Calculated properties

| compound | space group | system | method | remark | result |
|---|---|---|---|---|---|
| Ta₃NbO₁₀ | P1 | ε_[100] = +3%, uniaxial | r2SCAN | - | elastic strain energy 5.367 meV atom⁻¹; uniaxial stress σ (positive in tension) 5.043 GPa |
| Ag₂MnGaSe₄ | C2 | - | r2SCAN | - | density of states N(E) averaged over approximately EF ± 0.4 eV 0.308 states/eV per atom; spin polarisation in the vicinity of the Fermi level 87.52 %; largest on-site spin moment 4.048 μ_B |
| Ti₃Co₂RuSi₃ | Amm2 | - | HSE06 | doubtful: the average over energy may be far from the value at the Fermi level itself, and can even change the other way | density of states N(E) averaged over approximately EF ± 0.2 eV 0.336 states/eV per atom |
| KPbBiSe3 | P21/m | - | r2SCAN shifted to the HSE06 gap with spin–orbit coupling | - | principal refractive index at 589 nm (21° from a) 4.00; index of refraction along b at a wavelength of 589 nm 4.47; 589 nm refractive index for polarization 18° off the c-axis 4.39 |